Simulation summary

crystal & space group & method & result \\
\hline
Ba3FeGe5O14 & C2, no. 5 & HSE & largest unsigned sphere-projected magnetic moment among iron sites 3.51 μB \\
Ca3Ge3Mo2O12 & Ia-3d, no. 230 & HSE & largest unsigned sphere-projected magnetic moment among molybdenum sites 1.75 μB \\
Rb2CuMgF6 & P4/mmm, no. 123 & HSE & largest unsigned sphere-projected magnetic moment among copper sites 0.86 μB \\
NaFeI4 & I-4, no. 82 & HSE & largest unsigned sphere-projected magnetic moment among iron sites 3.89 μB; largest unsigned sphere-projected magnetic moment among iodine sites 0.12 μB \\
CrV16O41 & Pmm2, no. 25 & HSE & largest unsigned sphere-projected magnetic moment among chromium sites 1.03 μB; largest unsigned sphere-projected magnetic moment among vanadium sites 0.51 μB; largest unsigned sphere-projected magnetic moment among oxygen sites 0.16 μB \\
NiAs-type NiTe & - & HSE & largest unsigned sphere-projected magnetic moment among nickel sites 1.09 μB \\
ScTi2O5 & Cc, no. 9 & HSE & largest unsigned sphere-projected magnetic moment among titanium sites 0.64 μB \\
Cs2TaI6 & Fm-3m, no. 225 & HSE & largest unsigned sphere-projected magnetic moment among tantalum sites 0.69 μB \\